{"formula": "NaCl-type yttrium antimonide", "xc": "DFT-PBEsol", "unit-cell volume (Z = 4) [Å³]": 229.1}
{"formula": "Al₃Ga₂N₄As", "sg": "Imm2, orthorhombic", "xc": "DFT (LDA)", "unit-cell volume [Å³]": 249.8, "number of atoms in the cell": 20}